Task: estimate the r2SCAN meta-GGA result for the (010) face of Th₃SiBi₂ (Fddd) (remark: on (010), N next to Th, H to Si and Th).
Answer: dissociation barrier of adsorbed NH₃ (r2SCAN) 0.98 eV and TS energy for NH₃ bond scission calculated with the r2SCAN meta-GGA -0.1 eV